Calculated properties

Mn2InO5 [Pbam, no. 55] by r2SCAN+U -> principal EFG component Vzz at the In site 8.58 ×10²¹ V/m², In-site field-gradient asymmetry parameter 0.75, unsigned quadrupole coupling constant (QCC) of In 160 MHz, highest-frequency In NQR line 25.5 MHz